Computed values

GGA-PBEsol run on Au3InSbBi (space group P21/m), neutral Bi vacancy, 24-atom cell finished: density of states within about 0.4 eV of the Fermi level = 0.410 states/eV per atom
r²SCAN run on monoclinic Zr2O(AsO4)2 (space group #12) finished: calculated least direct gap = 5.19 eV
r²SCAN run on orthorhombic Ca2Nb2O7 (space group #36) finished: bulk modulus = 116 GPa
r2SCAN+rVV10 run on Fd-3m TiW(111) [bcc (111)] on C2/m TaAs2(100) finished: work of separation = 4.08 J/m², shortest distance across = 2.48 Å, contact potential = -1.53 eV
r2SCAN+U run on monoclinic Ba2CoPdO6 (space group #12) finished: mean Bader charge (Ba) = 1.62 e, mean Bader charge (Co) = 1.68 e, mean Bader charge (Pd) = 1.48 e, mean Bader charge (O) = -1.07 e
r²SCAN run on tetragonal SrAgAuSn2 (space group #119) finished: plasma frequency = 5.49 eV, rms Fermi velocity = 9.79 ×10⁵ m/s, resistivity times mean free path = 16.2 ×10⁻¹⁶ Ω m², lowest plasma frequency = 4.95 eV, highest plasma frequency = 6.44 eV, resistivity times mean free path along best axis = 12.8 ×10⁻¹⁶ Ω m²
r2SCAN+rVV10 run on monoclinic SbNH3F6 (space group #15) finished: nearest neighbours (N–H) = 1.03 Å, nearest neighbours (H–F) = 1.71 Å, nearest neighbours (Sb–F) = 1.88 Å
r2SCAN with HSE06 band edges run on monoclinic NaY(PO4)F (space group #12), oxygen self-interstitial (O_i) (remark: further charges may be stable) finished: zero phonon line (electron capture at charge 0) = 3.84 eV, relaxation energy (electron capture at charge 0) = 4.18 eV
r²SCAN run on orthorhombic Hf3Ti2Rh3 (space group #71) finished: largest spin moment within a sphere = 0.60 μB
HSE06+SOC run on tetragonal Mg5TeSe4 (space group #119), holes finished: Seebeck coefficient at 600 K (doping 1e+18 per cm³) = 695 μV/K, Seebeck coefficient at 600 K (doping 1e+19 per cm³) = 497 μV/K, Seebeck coefficient at 600 K (doping 1e+20 per cm³) = 299 μV/K, Seebeck coefficient at 600 K (doping 1e+21 per cm³) = 98 μV/K
r2SCAN+rVV10 run on triclinic C13H9BCl3N (space group #2) finished: elastic constant (C44) = 4.4 GPa, elastic constant (C55) = 5.5 GPa, elastic constant (C66) = 4.8 GPa, elastic constant (C14) = -1.2 GPa, elastic constant (C15) = -2.5 GPa, elastic constant (C16) = 4.1 GPa
r2SCAN+rVV10 run on triclinic C4H18Cl6Hg3N2O2S2 (space group #2) finished: bulk over shear modulus = 2.58, longitudinal sound speed = 3.22 km/s, transverse sound speed = 1.63 km/s, mean sound speed = 1.82 km/s, Debye temperature = 234 K, minimum lattice thermal conductivity = 0.67 W/(m K)
r2SCAN with HSE06 band edges run on SrTiO3 (space group Imma), Ti on Sr's site (remark: further charges may be stable; By its imaginary polar vibration the perfect crystal would distort at 0 K, and these numbers are for the undistorted form) finished: unpaired electrons (charge +2) = 0.00, unpaired electrons (charge +1) = 1
r²SCAN run on monoclinic Sb4O5Br2 (space group #14) finished: electron Frohlich coupling = 3.58, electron polaron binding = 121 meV, electron polaron mass = 2.4 m_e, hole Frohlich coupling = 2.95, hole polaron binding = 98 meV, hole polaron mass = 1.2 m_e
r2SCAN+DMFT at 600 K with a fixed double counting, paramagnetic run on TiNbAs (space group Pnma) finished: paramagnet's gap by DMFT = 0.0 eV, mass enhancement by DMFT = 1.15, electronic heat capacity coefficient γ by DMFT, per formula unit = 4.4 mJ/(mol K²), largest instantaneous local moment along one axis by DMFT = 1.69 μB, paramagnet's largest lasting local moment along one axis by DMFT = 0.10 μB
HSE06+SOC run on In0.375Al0.625P/In0.0625Ga0.9375As on GaAs0.375P0.625(001) finished: electron barrier from the first layer into the second = 0.115 eV, hole barrier from the first layer into the second = -0.911 eV, calculated first layer's gap = 2.083 eV, calculated second layer's gap = 1.286 eV
HSE run on monoclinic Ce2SmY3N6 (space group #12) (remark: 4f moments left out) finished: sizes of the largest moments within atomic spheres (Ce) = 0.80 μB
HSE run on quartz (SiO2) (space group #154), arsenic–hydrogen defect pair (As_Si–H_i) (remark: As_Si–H_i(+2) is lower with its parts further apart) finished: metastable transition level above valence band (+2/+1) = 2.27 eV, metastable transition level below conduction band (+2/+1) = 5.52 eV
r2SCAN+U run on monoclinic Li2NiTiO4 (space group #10) finished: electron density of states mass = 5.8 m_e, effective density of conduction states at 300 K = 3.5e+20 per cm³, distance to the next conduction band of its spin = 0.00 eV, hole mass = 2.8 m_e, hole density of states mass = 6.8 m_e, effective density of valence states at 300 K = 4.5e+20 per cm³
r2SCAN+SOC run on trigonal Ca3Mn2Cu2As4 (space group #164) finished: magnetic anisotropy constant = -0.31 MJ/m³, magnetic anisotropy energy = -0.22 meV per magnetic atom
AMSET (on r2SCAN's bands) run on cubic RuTeSe (space group #198), wavelength: 670, thickness: 2500, diameter: 30, bias: 5, gap: HSE06, bands: semilocal finished: mobility of electrons in the photodiode = 420.5 cm²/(V s), mobility of holes in the photodiode = 34.8 cm²/(V s)
r²SCAN run on tetragonal Fe2Sb (space group #139) finished: calculated band gap = 0.00 eV
r²SCAN run on orthorhombic Sc6NiZn5 (space group #65) finished: elastic constant (C44) = 68.0 GPa, elastic constant (C55) = 69.7 GPa, elastic constant (C66) = 28.1 GPa
HSE06+SOC run on monoclinic Ba2GeTe2Se2 (space group #11), holes finished: Seebeck coefficient at 300 K (doping 1e+18 per cm³) = 409 μV/K, Seebeck coefficient at 300 K (doping 1e+19 per cm³) = 220 μV/K, Seebeck coefficient at 300 K (doping 1e+20 per cm³) = 79 μV/K, Seebeck coefficient at 300 K (doping 1e+21 per cm³) = 18 μV/K